CsLa2AgTe4 [Cmcm] by HSE → theoretical lowest direct bandgap 1.69 eV, theoretical band gap in the presence of spin-orbit coupling 1.33 eV
Mg$_2$HfSnO$_6$ [R3, No. 146] by HSE → theoretical lowest direct bandgap 5.76 eV, theoretical band gap in the presence of spin-orbit coupling 5.67 eV, theoretical minimum direct band gap with spin-orbit coupling 5.74 eV
La$_2$ZrTe$_5$ [Pnma, No. 62] by HSE → theoretical lowest direct bandgap 0.85 eV, theoretical band gap in the presence of spin-orbit coupling 0.63 eV, theoretical minimum direct band gap with spin-orbit coupling 0.63 eV
cubic cobalt(II) oxide [Fm-3m, No. 225] by HSE → theoretical lowest direct bandgap 4.23 eV, density 6.48 g cm⁻³, E$_{compound}$ − E$_{competing}$ phases 37 meV/atom [measured: density = 6.43 g/cm³ (cubic)]
HgCd4F10 [R-3m] by HSE → theoretical lowest direct bandgap 4.08 eV, theoretical band gap in the presence of spin-orbit coupling 3.74 eV, theoretical minimum direct band gap with spin-orbit coupling 3.74 eV
TiTeO$_4$ [Pnna, No. 52] by r²SCANh → theoretical lowest direct bandgap 3.79 eV, density 5.01 g cm⁻³
alpha-PbO2-type GeO2 [Pbcn] by GGA-PBEsol → theoretical lowest direct bandgap 1.90 eV [measured: GeO2 (rutile, P42/mnm): optical gap = 5.35 eV (direct-allowed transition)]
NaRa$_2$NpO$_6$ [Fm-3m, No. 225] by HSE → theoretical lowest direct bandgap 3.12 eV, theoretical band gap in the presence of spin-orbit coupling 2.69 eV, theoretical minimum direct band gap with spin-orbit coupling 2.69 eV
β-HfB$_2$O$_5$ by HSE → theoretical lowest direct bandgap 6.42 eV
C$_4$H$_{10}$AuO$_2$PSe$_2$ [Iba2, No. 45] by HSE → theoretical lowest direct bandgap 2.51 eV, theoretical band gap in the presence of spin-orbit coupling 2.36 eV, theoretical minimum direct band gap with spin-orbit coupling 2.36 eV
ZnFeGeO$_4$ [P4$_1$22, No. 91] by r²SCAN+U → theoretical lowest direct bandgap 1.37 eV
Rb$_3$Mn$_2$Br$_2$Cl$_5$ [I4/mmm, No. 139] by r²SCAN+U+rVV10 → theoretical lowest direct bandgap 4.66 eV
CuBe$_2$AlTe$_4$ [Pmn2$_1$, No. 31] by HSE06+D3 → theoretical lowest direct bandgap 2.51 eV, theoretical band gap in the presence of spin-orbit coupling 1.93 eV, density 5.42 g cm⁻³, E$_{compound}$ − E$_{competing}$ phases 22 meV/atom
CsPaUO$_6$ [Imma, No. 74] by HSE → theoretical lowest direct bandgap 3.89 eV, theoretical band gap in the presence of spin-orbit coupling 3.47 eV, theoretical minimum direct band gap with spin-orbit coupling 3.47 eV
C$_{26}$H$_6$F$_{10}$N$_2$ [P-1, No. 2] by HSE → theoretical lowest direct bandgap 3.53 eV, theoretical band gap in the presence of spin-orbit coupling 3.48 eV
CaCu2O4 [I41/a] by r²SCAN+U → theoretical lowest direct bandgap 1.07 eV